DFT results

- Ti4C2AsTe (P-6m2): DFT (r2SCAN) volume 14 Å³ per atom